1. Pd4MgP2 (Cmmm): r²SCAN mean Bader basin volume (Mg) 6.3 Å³, mean Bader basin volume (Pd) 18.1 Å³, mean Bader basin volume (P) 14.8 Å³
2. PbFCl-type PbIF, holes in the valence band: HSE06 with spin–orbit coupling Seebeck coefficient at 600 K (doping 1e+18 per cm³) 665 μV/K, Seebeck coefficient at 600 K (doping 1e+19 per cm³) 469 μV/K, Seebeck coefficient at 600 K (doping 1e+20 per cm³) 286 μV/K, Seebeck coefficient at 600 K (doping 1e+21 per cm³) 150 μV/K
3. AlxGa1−xN (x = 0.6875)/AlxGa1−xN (x = 0.125) heterojunction (substrate: AlN(0001)): HSE06 with spin–orbit coupling electron barrier from the first layer into the second -0.719 eV, calculated first layer's gap 4.797 eV, calculated second layer's gap 3.584 eV
4. Ga2TiZr (Pmmm): r²SCAN unscreened plasma energy of free electrons 4.39 eV, least unscreened plasma energy over polarisations 3.80 eV, lowest plasmon 16.38 eV, sunlight absorbed by an opaque piece 44 %, daylight through a 10 nm film 26 %, width of hyperbolic range 0.00 eV
5. TaSr2P2 (P4/nmm): r²SCAN density 5.33 g/cm³, energy above competing phases 165 meV/atom, cohesive energy 4.64 eV/atom, states at Fermi level 0.34 per eV per atom
6. PtCa3O6 (R-3): r²SCAN bulk modulus 112 GPa
7. V6FeCo (Pm-3): r²SCAN colour CIELAB (L*) 86, colour CIELAB (a*) -1, colour CIELAB (b*) 4, colour CIELAB (C*) 4
8. Pt5AuIn2 (I4/mmm): OFR2 calculated band gap 0.0 eV
9. V2ScO6 (Cm): r2SCAN+U net magnetic moment 0.0 μB per atom
10. Cu2Pd3Mg (P-3m1), +3% biaxial strain in the (10-10) plane: r²SCAN reflectance at 589 nm 61.19 %, refractive index at 589 nm 2.315, extinction coefficient at 589 nm 3.587, refractive index at 193 nm 0.999, extinction coefficient at 193 nm 1.403
11. InAg2NaF6 (P21/c): r²SCAN electron mass (along b) 0.49 m_e, electron mass (at 17° from a) 0.50 m_e, electron mass (at 17° from the normal to the ab plane) 0.51 m_e
12. BiO4I (Pca21), substitutional F impurity at the O site (F_O), site 4a at 0.24 0.0 0.74: r2SCAN+rVV10 with HSE06 band edges transition level above valence band (+1/-1) 2.66 eV, transition level below conduction band (+1/-1) 0.88 eV
13. 3R-WS2 (R3m), at 300 K: r2SCAN+rVV10 lattice thermal conductivity 130 W/(m K), isotopically pure lattice thermal conductivity 180 W/(m K), lattice thermal conductivity in 100 nm grains 31 W/(m K), lattice thermal diffusivity 68 mm²/s, isochoric heat capacity 1.93 MJ/(m³ K), heat capacity weighted anharmonic linewidth percent of frequency 0.14 [experimental value: WS2 (P63/mmc): thermal conductivity 53 W/(m K) (bilayer)]
14. SrIr3GaAl2 (P4/nmm), (001) surface: r2SCAN+rVV10 surface energy 0.5 J/m²
15. Al6PAs4Sb (P3m1): PET-OMAD-S (machine-learned potential) elastic constant C44 28.56 GPa, Poisson's ratio (Hill average) 0.289, Vickers hardness (empirical estimate) 4.917 GPa, longitudinal speed of sound in a polycrystal 5.497 km/s, transverse speed of sound in a polycrystal 2.993 km/s, elastic Debye temperature 347.6 K
16. Rh2RuZr3 (P4/mmm): r²SCAN mean interband ε2 from 800 to 2500 nm 31